crystal & space group & system & functional & remark & result \\
\hline
BiSiSe$_{3}$ & No. 148 & hole carriers & r2SCAN with spin–orbit coupling & The undoped crystal's own electrons and holes change the coefficient by 10 μV/K or more up to 10¹⁸ per cm³ at 600 K and up to 10¹⁹ at 900 K, and the second set's often at heavier doping and lower temperature too. Those values hang on the gap, and on giving electrons and holes the same relaxation time. r2SCAN usually makes a gap too narrow. HSE06 gives these bands a gap of 0.72 eV & 600 K Seebeck coefficient when doped to 1e+18 carriers per cubic centimeter 487 μV K⁻¹; 600 K Seebeck coefficient when doped to 1e+19 carriers per cubic centimeter 320 μV K⁻¹; 600 K Seebeck coefficient when doped to 1e+20 carriers per cubic centimeter 152 μV K⁻¹; 600 K Seebeck coefficient when doped to 1e+21 carriers per cubic centimeter 57 μV K⁻¹ \\
TaLa$_{3}$O$_{7}$ & No. 2 & conduction-band electrons & HSE06 with spin–orbit coupling & - & 600 K Seebeck coefficient when doped to 1e+18 carriers per cubic centimeter -700 μV K⁻¹; 600 K Seebeck coefficient when doped to 1e+19 carriers per cubic centimeter -501 μV K⁻¹; 600 K Seebeck coefficient when doped to 1e+20 carriers per cubic centimeter -303 μV K⁻¹; 600 K Seebeck coefficient when doped to 1e+21 carriers per cubic centimeter -112 μV K⁻¹ \\
MgCaSrAsP & No. 36 & conduction-band electrons & r2SCAN with spin–orbit coupling & - & 600 K Seebeck coefficient when doped to 1e+18 carriers per cubic centimeter -495 μV K⁻¹; 600 K Seebeck coefficient when doped to 1e+19 carriers per cubic centimeter -300 μV K⁻¹; 600 K Seebeck coefficient when doped to 1e+20 carriers per cubic centimeter -128 μV K⁻¹; 600 K Seebeck coefficient when doped to 1e+21 carriers per cubic centimeter -56 μV K⁻¹ \\
PbS$_{3}$ & No. 11 & conduction-band electrons & r2SCAN with spin–orbit coupling & The undoped crystal's own electrons and holes change the coefficient by 10 μV/K or more up to 10¹⁸ per cm³ at 600 K and up to 10¹⁹ at 900 K, and the second set's often at heavier doping and lower temperature too. Those values hang on the gap, and on giving electrons and holes the same relaxation time. r2SCAN usually makes a gap too narrow. HSE06 gives these bands a gap of 0.60 eV & 600 K Seebeck coefficient when doped to 1e+18 carriers per cubic centimeter -259 μV K⁻¹; 600 K Seebeck coefficient when doped to 1e+19 carriers per cubic centimeter -308 μV K⁻¹; 600 K Seebeck coefficient when doped to 1e+20 carriers per cubic centimeter -145 μV K⁻¹; 600 K Seebeck coefficient when doped to 1e+21 carriers per cubic centimeter -52 μV K⁻¹ \\
TaMg$_{2}$N$_{3}$ & No. 36 & conduction-band electrons & HSE06 with spin–orbit coupling & - & 600 K Seebeck coefficient when doped to 1e+18 carriers per cubic centimeter -630 μV K⁻¹; 600 K Seebeck coefficient when doped to 1e+19 carriers per cubic centimeter -432 μV K⁻¹; 600 K Seebeck coefficient when doped to 1e+20 carriers per cubic centimeter -245 μV K⁻¹; 600 K Seebeck coefficient when doped to 1e+21 carriers per cubic centimeter -105 μV K⁻¹ \\
BiGeTe$_{3}$ & No. 162 & conduction-band electrons & r2SCAN with spin–orbit coupling & The undoped crystal's own electrons and holes change the coefficient by 10 μV/K or more up to 10¹⁸ per cm³ at 300 K, up to 10¹⁹ at 600 K and up to 10¹⁹ at 900 K, and the second set's often at heavier doping and lower temperature too. Those values hang on the gap, and on giving electrons and holes the same relaxation time. r2SCAN usually makes a gap too narrow. HSE06 gives these bands a gap of 0.08 eV & 600 K Seebeck coefficient when doped to 1e+18 carriers per cubic centimeter -91 μV K⁻¹; 600 K Seebeck coefficient when doped to 1e+19 carriers per cubic centimeter -160 μV K⁻¹; 600 K Seebeck coefficient when doped to 1e+20 carriers per cubic centimeter -114 μV K⁻¹ \\
VHgO$_{3}$ & No. 2 & conduction-band electrons & r2SCAN with spin–orbit coupling & - & 600 K Seebeck coefficient when doped to 1e+18 carriers per cubic centimeter -724 μV K⁻¹; 600 K Seebeck coefficient when doped to 1e+19 carriers per cubic centimeter -526 μV K⁻¹; 600 K Seebeck coefficient when doped to 1e+20 carriers per cubic centimeter -330 μV K⁻¹; 600 K Seebeck coefficient when doped to 1e+21 carriers per cubic centimeter -147 μV K⁻¹ \\
AlInCu$_{2}$Se$_{3}$S & No. 1 & hole carriers & HSE06 with spin–orbit coupling & - & 600 K Seebeck coefficient when doped to 1e+18 carriers per cubic centimeter 672 μV K⁻¹; 600 K Seebeck coefficient when doped to 1e+19 carriers per cubic centimeter 474 μV K⁻¹; 600 K Seebeck coefficient when doped to 1e+20 carriers per cubic centimeter 285 μV K⁻¹; 600 K Seebeck coefficient when doped to 1e+21 carriers per cubic centimeter 128 μV K⁻¹ \\
N$_{2}$H$_{7}$GaF$_{4}$ & No. 12 & conduction-band electrons & r2SCAN with spin–orbit coupling & - & 600 K Seebeck coefficient when doped to 1e+18 carriers per cubic centimeter -497 μV K⁻¹; 600 K Seebeck coefficient when doped to 1e+19 carriers per cubic centimeter -302 μV K⁻¹; 600 K Seebeck coefficient when doped to 1e+20 carriers per cubic centimeter -126 μV K⁻¹ \\
Ba$_{5}$As$_{2}$O$_{2}$ & No. 46 & hole carriers & HSE06 with spin–orbit coupling & - & 600 K Seebeck coefficient when doped to 1e+18 carriers per cubic centimeter 671 μV K⁻¹; 600 K Seebeck coefficient when doped to 1e+19 carriers per cubic centimeter 473 μV K⁻¹; 600 K Seebeck coefficient when doped to 1e+20 carriers per cubic centimeter 276 μV K⁻¹; 600 K Seebeck coefficient when doped to 1e+21 carriers per cubic centimeter 91 μV K⁻¹ \\
ScSiTe$_{3}$ & No. 162 & conduction-band electrons & r2SCAN with spin–orbit coupling & The undoped crystal's own electrons and holes change the coefficient by 10 μV/K or more up to 10¹⁸ per cm³ at 600 K and up to 10¹⁹ at 900 K, and the second set's often at heavier doping and lower temperature too. Those values, of which some even have their sign reversed, hang on the gap, and on giving electrons and holes the same relaxation time. r2SCAN usually makes a gap too narrow. HSE06 gives these bands a gap of 0.97 eV & 600 K Seebeck coefficient when doped to 1e+18 carriers per cubic centimeter -514 μV K⁻¹; 600 K Seebeck coefficient when doped to 1e+19 carriers per cubic centimeter -448 μV K⁻¹; 600 K Seebeck coefficient when doped to 1e+20 carriers per cubic centimeter -257 μV K⁻¹; 600 K Seebeck coefficient when doped to 1e+21 carriers per cubic centimeter -89 μV K⁻¹ \\
O1-NiO2 & P-3m1 & holes & r2SCAN+U with spin–orbit coupling & The undoped crystal's own electrons and holes change the coefficient by 10 μV/K or more up to 10¹⁸ per cm³ at 900 K, and the second set's often at heavier doping and lower temperature too. Those values hang on the gap, and on giving electrons and holes the same relaxation time. HSE06 gives these bands a gap of 2.49 eV & 600 K Seebeck coefficient when doped to 1e+18 carriers per cubic centimeter 848 μV K⁻¹; 600 K Seebeck coefficient when doped to 1e+19 carriers per cubic centimeter 650 μV K⁻¹; 600 K Seebeck coefficient when doped to 1e+20 carriers per cubic centimeter 451 μV K⁻¹; 600 K Seebeck coefficient when doped to 1e+21 carriers per cubic centimeter 255 μV K⁻¹ \\
BaTeS$_{2}$ & No. 44 & hole carriers & r2SCAN with spin–orbit coupling & The undoped crystal's own electrons and holes change the coefficient by 10 μV/K or more up to 10¹⁸ per cm³ at 900 K, and the second set's often at heavier doping and lower temperature too. Those values hang on the gap, and on giving electrons and holes the same relaxation time. r2SCAN usually makes a gap too narrow. HSE06 gives these bands a gap of 1.64 eV & 600 K Seebeck coefficient when doped to 1e+18 carriers per cubic centimeter 559 μV K⁻¹; 600 K Seebeck coefficient when doped to 1e+19 carriers per cubic centimeter 362 μV K⁻¹; 600 K Seebeck coefficient when doped to 1e+20 carriers per cubic centimeter 184 μV K⁻¹; 600 K Seebeck coefficient when doped to 1e+21 carriers per cubic centimeter 79 μV K⁻¹ \\
HfNbP$_{3}$O$_{12}$ & No. 161 & hole carriers & r2SCAN with spin–orbit coupling & The holes are so heavy that they may hop rather than move in bands, which the calculation assumes & 600 K Seebeck coefficient when doped to 1e+18 carriers per cubic centimeter 804 μV K⁻¹; 600 K Seebeck coefficient when doped to 1e+19 carriers per cubic centimeter 606 μV K⁻¹; 600 K Seebeck coefficient when doped to 1e+20 carriers per cubic centimeter 407 μV K⁻¹; 600 K Seebeck coefficient when doped to 1e+21 carriers per cubic centimeter 208 μV K⁻¹ \\
Ta$_{3}$S$_{2}$ & No. 39 & conduction-band electrons & r2SCAN with spin–orbit coupling & The undoped crystal's own electrons and holes change the coefficient by 10 μV/K or more up to 10²⁰ per cm³ at 300 K, up to 10²⁰ at 600 K and up to 10²¹ at 900 K, and the second set's often at heavier doping and lower temperature too. Those values, of which some even have their sign reversed, hang on the overlap, and on giving electrons and holes the same relaxation time. r2SCAN can close a real gap. HSE06 gives these bands no gap & 600 K Seebeck coefficient when doped to 1e+18 carriers per cubic centimeter 7 μV K⁻¹; 600 K Seebeck coefficient when doped to 1e+19 carriers per cubic centimeter 4 μV K⁻¹; 600 K Seebeck coefficient when doped to 1e+20 carriers per cubic centimeter -22 μV K⁻¹; 600 K Seebeck coefficient when doped to 1e+21 carriers per cubic centimeter -42 μV K⁻¹ \\
SnAl$_{2}$O$_{5}$ & No. 63 & conduction-band electrons & r2SCAN with spin–orbit coupling & - & 600 K Seebeck coefficient when doped to 1e+18 carriers per cubic centimeter -469 μV K⁻¹; 600 K Seebeck coefficient when doped to 1e+19 carriers per cubic centimeter -275 μV K⁻¹; 600 K Seebeck coefficient when doped to 1e+20 carriers per cubic centimeter -108 μV K⁻¹ \\
BaHfAs$_{2}$O$_{8}$ & No. 12 & conduction-band electrons & HSE06 with spin–orbit coupling & - & 600 K Seebeck coefficient when doped to 1e+18 carriers per cubic centimeter -589 μV K⁻¹; 600 K Seebeck coefficient when doped to 1e+19 carriers per cubic centimeter -394 μV K⁻¹; 600 K Seebeck coefficient when doped to 1e+20 carriers per cubic centimeter -218 μV K⁻¹; 600 K Seebeck coefficient when doped to 1e+21 carriers per cubic centimeter -70 μV K⁻¹ \\
antimony sulfide & No. 14 & hole carriers & r2SCAN with spin–orbit coupling & - & 600 K Seebeck coefficient when doped to 1e+18 carriers per cubic centimeter 689 μV K⁻¹; 600 K Seebeck coefficient when doped to 1e+19 carriers per cubic centimeter 491 μV K⁻¹; 600 K Seebeck coefficient when doped to 1e+20 carriers per cubic centimeter 296 μV K⁻¹; 600 K Seebeck coefficient when doped to 1e+21 carriers per cubic centimeter 119 μV K⁻¹ \\
Ca$_{4}$P$_{2}$Te & No. 122 & conduction-band electrons & HSE06 with spin–orbit coupling & - & 600 K Seebeck coefficient when doped to 1e+18 carriers per cubic centimeter -764 μV K⁻¹; 600 K Seebeck coefficient when doped to 1e+19 carriers per cubic centimeter -566 μV K⁻¹; 600 K Seebeck coefficient when doped to 1e+20 carriers per cubic centimeter -369 μV K⁻¹; 600 K Seebeck coefficient when doped to 1e+21 carriers per cubic centimeter -180 μV K⁻¹ \\
thulium phosphate & No. 141 & conduction-band electrons & r2SCAN with spin–orbit coupling & - & 600 K Seebeck coefficient when doped to 1e+18 carriers per cubic centimeter -729 μV K⁻¹; 600 K Seebeck coefficient when doped to 1e+19 carriers per cubic centimeter -532 μV K⁻¹; 600 K Seebeck coefficient when doped to 1e+20 carriers per cubic centimeter -339 μV K⁻¹; 600 K Seebeck coefficient when doped to 1e+21 carriers per cubic centimeter -167 μV K⁻¹ \\
calcium indate & No. 63 & hole carriers & HSE06 with spin–orbit coupling & - & 600 K Seebeck coefficient when doped to 1e+18 carriers per cubic centimeter 784 μV K⁻¹; 600 K Seebeck coefficient when doped to 1e+19 carriers per cubic centimeter 586 μV K⁻¹; 600 K Seebeck coefficient when doped to 1e+20 carriers per cubic centimeter 389 μV K⁻¹; 600 K Seebeck coefficient when doped to 1e+21 carriers per cubic centimeter 204 μV K⁻¹ \\
Y$_{2}$VO$_{8}$As & No. 119 & hole carriers & r2SCAN with spin–orbit coupling & - & 600 K Seebeck coefficient when doped to 1e+18 carriers per cubic centimeter 826 μV K⁻¹; 600 K Seebeck coefficient when doped to 1e+19 carriers per cubic centimeter 628 μV K⁻¹; 600 K Seebeck coefficient when doped to 1e+20 carriers per cubic centimeter 430 μV K⁻¹; 600 K Seebeck coefficient when doped to 1e+21 carriers per cubic centimeter 242 μV K⁻¹ \\
CsDyS2 & R-3m & electrons & HSE06 & - & 600 K Seebeck coefficient when doped to 1e+18 carriers per cubic centimeter -599 μV K⁻¹; 600 K Seebeck coefficient when doped to 1e+19 carriers per cubic centimeter -402 μV K⁻¹; 600 K Seebeck coefficient when doped to 1e+20 carriers per cubic centimeter -211 μV K⁻¹; 600 K Seebeck coefficient when doped to 1e+21 carriers per cubic centimeter -69 μV K⁻¹ \\
potassium difluorophosphate & No. 62 & hole carriers & r2SCAN with spin–orbit coupling & The holes are so heavy that they may hop rather than move in bands, which the calculation assumes & 600 K Seebeck coefficient when doped to 1e+18 carriers per cubic centimeter 808 μV K⁻¹; 600 K Seebeck coefficient when doped to 1e+19 carriers per cubic centimeter 609 μV K⁻¹; 600 K Seebeck coefficient when doped to 1e+20 carriers per cubic centimeter 411 μV K⁻¹; 600 K Seebeck coefficient when doped to 1e+21 carriers per cubic centimeter 210 μV K⁻¹ \\